Calculated properties

anticotunnite Rb$_2$S | r2SCAN | shear modulus: 7 GPa | Young's modulus: 19 GPa
orthorhombic CuLaCa (Cmcm) | r2SCAN | shear modulus: 10.2 GPa | Young's modulus: 27.1 GPa | Poisson ratio: 0.33 | density: 4.33 g/cm³ | hydrostatic bulk modulus: 25.4 GPa | universal anisotropy index: 3.3